Calculated properties

Calculations on a S_N center in hexagonal Co₃N (substitution level 1/6) with PBEsol+DMFT yield a maximum long-time d-shell magnetic moment in the paramagnetic phase of 0.600 μ_B and a maximum short-time (τ = 0) d-shell moment of 1.583 μ_B.

With PBEsol+DMFT, we obtain for VWS₃Se [#156] a maximum long-time d-shell magnetic moment in the paramagnetic phase of 0.501 μ_B, a maximum short-time (τ = 0) d-shell moment of 1.817 μ_B and a m*/m_band of 1.488.

With PBEsol+DMFT, we obtain for MoMnAs [#129] a maximum long-time d-shell magnetic moment in the paramagnetic phase of 2.999 μ_B and a maximum short-time (τ = 0) d-shell moment of 3.289 μ_B.

Calculations on Si substituting for In (6-fold site) in CaMnIn4Se8 [R3m] (1 in 8) with PBEsol+DMFT yield a maximum long-time d-shell magnetic moment in the paramagnetic phase of 4.423 μ_B and a maximum short-time (τ = 0) d-shell moment of 4.471 μ_B.

Calculations on MnPt₃Co₂ [#6] (fixed MnFe₃Co₂ cell) with PBEsol+DMFT yield a maximum long-time d-shell magnetic moment in the paramagnetic phase of 1.116 μ_B, a maximum short-time (τ = 0) d-shell moment of 2.292 μ_B and a m*/m_band of 1.726.

With PBEsol+DMFT, we obtain for Nb₂Mn₃Si [#166] a maximum long-time d-shell magnetic moment in the paramagnetic phase of 1.152 μ_B, a maximum short-time (τ = 0) d-shell moment of 2.282 μ_B and a m*/m_band of 2.376.

Calculations on an Ir_Pt center in A15 Mo₃Pt [#223] (25% Ir doping) with PBEsol+DMFT yield a maximum long-time d-shell magnetic moment in the paramagnetic phase of 0.135 μ_B and a maximum short-time (τ = 0) d-shell moment of 1.777 μ_B.

Calculations on CoCu₂Pd₆ [#71] with PBEsol+DMFT yield a maximum long-time d-shell magnetic moment in the paramagnetic phase of 1.887 μ_B and a maximum short-time (τ = 0) d-shell moment of 1.984 μ_B.

With PBEsol+DMFT, we obtain for HfNb₃CN₃ [#156] (fixed HfZr₃CN₃ cell) a maximum long-time d-shell magnetic moment in the paramagnetic phase of 0.089 μ_B, a maximum short-time (τ = 0) d-shell moment of 1.634 μ_B and a m*/m_band of 1.064.

Calculations on CoPd2 [Immm] (+2.25% biaxial strain in the (001) plane) with PBEsol+DMFT yield a maximum long-time d-shell magnetic moment in the paramagnetic phase of 1.889 μ_B and a maximum short-time (τ = 0) d-shell moment of 1.996 μ_B.

Calculations on Ru₄RhAl₅ [#123] with PBEsol+DMFT yield a maximum long-time d-shell magnetic moment in the paramagnetic phase of 0.134 μ_B, a maximum short-time (τ = 0) d-shell moment of 1.405 μ_B and a m*/m_band of 1.191.

Calculations on CoFe(110) surface [#221] (d_slab = 4.0 Å) with PBEsol+DMFT yield a maximum long-time d-shell magnetic moment in the paramagnetic phase of 2.558 μ_B and a maximum short-time (τ = 0) d-shell moment of 2.770 μ_B.

With PBEsol+DMFT, we obtain for a (101) film of TiHg (about 14 Å thick, with Cd for the outermost Hg) a maximum long-time d-shell magnetic moment in the paramagnetic phase of 0.922 μ_B, a maximum short-time (τ = 0) d-shell moment of 1.937 μ_B and a m*/m_band of 1.701.

With PBEsol+DMFT, we obtain for CaFe₂C₂ [#139] (external pressure of 6 GPa) a maximum long-time d-shell magnetic moment in the paramagnetic phase of 0.164 μ_B, a maximum short-time (τ = 0) d-shell moment of 1.675 μ_B and a m*/m_band of 1.265.

Calculations on SrCaRu₂Pb₄O₁₂ [#2] with PBEsol+DMFT yield a maximum long-time d-shell magnetic moment in the paramagnetic phase of 1.431 μ_B and a maximum short-time (τ = 0) d-shell moment of 2.098 μ_B.

Calculations on B2 NiMn [Pm-3m] (-1% uniaxial strain along [001]) with PBEsol+DMFT yield a maximum long-time d-shell magnetic moment in the paramagnetic phase of 3.531 μ_B and a maximum short-time (τ = 0) d-shell moment of 3.683 μ_B.

With PBEsol+DMFT, we obtain for Cu₂V₂Se₃S₃ [#6] a maximum long-time d-shell magnetic moment in the paramagnetic phase of 0.373 μ_B, a maximum short-time (τ = 0) d-shell moment of 1.854 μ_B and a m*/m_band of 1.261.

With PBEsol+DMFT, we obtain for a Ru_Ge center in GeSb₂Te₄ [#160] (substitution level 1/4) a maximum long-time d-shell magnetic moment in the paramagnetic phase of 0.000 μ_B and a maximum short-time (τ = 0) d-shell moment of 1.275 μ_B.

Calculations on MoPt₄ [#87] with PBEsol+DMFT yield a maximum long-time d-shell magnetic moment in the paramagnetic phase of 0.119 μ_B, a maximum short-time (τ = 0) d-shell moment of 1.801 μ_B and a m*/m_band of 1.039.

With PBEsol+DMFT, we obtain for C₁₀H₂CuF₁₂O₄ [#2] a maximum long-time d-shell magnetic moment in the paramagnetic phase of 0.830 μ_B and a maximum short-time (τ = 0) d-shell moment of 0.932 μ_B.

With PBEsol+DMFT, we obtain for Re4CrSi3 [I4/mcm] a maximum long-time d-shell magnetic moment in the paramagnetic phase of 0.481 μ_B, a maximum short-time (τ = 0) d-shell moment of 2.034 μ_B and a m*/m_band of 1.119.

With PBEsol+DMFT, we obtain for TiNiCo₅ [#123] (fixed TiNiPt₅ cell) a maximum long-time d-shell magnetic moment in the paramagnetic phase of 1.522 μ_B, a maximum short-time (τ = 0) d-shell moment of 1.844 μ_B and a m*/m_band of 7.168.

Calculations on TaIrCo₆ [#123] with PBEsol+DMFT yield a maximum long-time d-shell magnetic moment in the paramagnetic phase of 0.426 μ_B, a maximum short-time (τ = 0) d-shell moment of 1.527 μ_B and a m*/m_band of 1.576.

Calculations on InMnVCl₆ [#149] with PBEsol+DMFT yield a maximum long-time d-shell magnetic moment in the paramagnetic phase of 4.838 μ_B and a maximum short-time (τ = 0) d-shell moment of 4.854 μ_B.